Calculated properties

Crystal & Space group & Method & Remark & Result \\
\hline
TiWVN3 & Imm2 & r²SCAN & - & conventional cell volume (Z = 2) 114.0 Å³ \\
InCuPr & P-62m, No. 189 & r²SCAN & - & conventional cell volume (9 atoms) 205.7 Å³; volume per atom 22.85 Å³ \\
InBN2 & P3m1, No. 156 & GGA-PBE & - & conventional cell volume (4 atoms) 42.95 Å³ \\
Ga3NiLa & I-4m2, No. 119 & MACE-MPA-0 (machine-learned potential) & - & conventional cell volume (10 atoms) 188.8 Å³ \\
HfSiO4 & I41/amd & MACE-MPA-0 (machine-learned potential) & - & conventional cell volume 264.1 Å³; number of atoms in the cell 24; volume per atom 11.00 Å³ \\
PbMgS2 & R-3m & PBEsol+D3(BJ) & - & conventional cell volume (hexagonal axes) 248.6 Å³; number of atoms in the cell 12 \\
HfLiON & P4/mmm, No. 123 & r2SCAN+rVV10 & - & conventional cell volume 40.68 Å³; number of formula units Z 1 \\
CsGeO6I & P312, No. 149 & PBE0 & - & conventional cell volume 150.7 Å³; number of formula units Z 1 \\
plutonium(III) fluoride & P6_3/mmc, No. 194 & MACE-MPA-0 (machine-learned potential) & - & conventional cell volume (8 atoms) 106.7 Å³ \\
Y3Te2Se2 & C2/m, No. 12 & r²SCAN & - & conventional cell volume 416.8 Å³; number of atoms in the cell 14 \\
Zr4C2TeSe & P-6m2, No. 187 & GGA-PBEsol & - & conventional cell volume (8 atoms) 134.3 Å³ \\
HfZr2C2N & P3m1 & r²SCAN & - & conventional cell volume (6 atoms) 75.53 Å³ \\
ZnAlPS & R3m & mBEEF & - & conventional cell volume (hexagonal axes) 242.0 Å³; number of formula units Z 3 \\
VTa2N3 & P-6, No. 174 & vdW-DF2 & - & conventional cell volume (Z = 1) 69.39 Å³ \\
TiW2GeSi5 & I4mm, No. 107 & GGA-PBEsol & - & conventional cell volume (Z = 2) 247.9 Å³ \\
Fe3Ni2 & I4/mmm & EAM (force field) & doubtful: it relaxed to a cell whose proportions differ from the given one's by over 8% & conventional cell volume (10 atoms) 116.1 Å³ \\
B20 cobalt monogermanide & P2_13, No. 198 & GGA-PBEsol & - & conventional cell volume (8 atoms) 95.34 Å³; volume per atom 11.92 Å³ \\
PbSnGa2Sr3 & Imm2, No. 44 & r²SCAN & - & conventional cell volume 439.7 Å³; number of atoms in the cell 14 \\
GdTe2 & P4/nmm & r²SCAN & - & conventional cell volume (Z = 2) 178.7 Å³ \\
NaPSe3 & C2/m, No. 12 & GGA-PBEsol & - & conventional cell volume 500.6 Å³; number of formula units Z 4 \\
BaSrIrGa & R3m & PET-OMAD-S (machine-learned potential) & - & conventional cell volume (hexagonal axes) 412.3 Å³; number of formula units Z 3 \\
MgLa3N & Pm-3m, No. 221 & r²SCAN & - & conventional cell volume (Z = 1) 139.0 Å³ \\
Pd2MgLaSi2 & P-3m1, No. 164 & r²SCAN & - & conventional cell volume 112.7 Å³; number of atoms in the cell 6 \\
Ga3V4Sc2C3 & C2/c, No. 15 & r²SCAN & - & conventional cell volume (48 atoms) 623.0 Å³ \\
ZnPtHfMg & F-43m, No. 216 & PET-OMat-S (machine-learned potential) & - & conventional cell volume (16 atoms) 275.1 Å³ \\
Sc2Y2La & P4/mbm, No. 127 & GGA-PBEsol & - & conventional cell volume 294.1 Å³; number of atoms in the cell 10 \\
rock-salt ytterbium(II) sulfide & - & r2SCAN0 & - & conventional cell volume 184.4 Å³; number of formula units Z 4 \\
EuKGeS4 & P2_1, No. 4 & RPBE & - & conventional cell volume 413.4 Å³; number of formula units Z 2 \\
Mo2Ta2CN & P2/m, No. 10 & PET-MAD-S 1.6 (machine-learned potential) & - & conventional cell volume 77.38 Å³; number of atoms in the cell 6 \\
Al7Ir5 & P3m1, No. 156 & GGA-PBEsol & - & conventional cell volume (12 atoms) 173.9 Å³ \\
HfMg2O4 & P4_122, No. 91 & r2SCAN+rVV10 & - & conventional cell volume (28 atoms) 323.4 Å³ \\
indium monoantimonide & - & WC & - & conventional cell volume (8 atoms) 276.6 Å³ \\